We ran r2SCAN+rVV10 on InScSe3 [P63mc] and found that its magnetic moment per formula unit is 0.00 μB. When IrCoP [Pnma] is calculated with r²SCAN (remark: the magnetic order is undecided), the magnetic moment per formula unit is 1.3 μB. When Ni3CoPd2Fe2Mn4 [I4mm] is calculated with DFT-LDA (remark: another spin order may be lower), the magnetic moment per formula unit is 23.83 μB. When Co5Fe3 [Cmmm] is calculated with r²SCAN, the magnetic moment per formula unit is 18.23 μB. We ran r²SCAN on Zr5Ge3C [P63/mcm] and found that its magnetic moment per formula unit is 0.00 μB. When AgTe [P-3m1] is calculated with r2SCAN+D4, the magnetic moment per formula unit is 0.00 μB. When Zr3CoGa3 [C2/m] is calculated with r²SCAN, the magnetic moment per formula unit is 0.00 μB. We ran r²SCAN on Al12O17 [P63mc] and found that its magnetic moment per formula unit is 0.00 μB.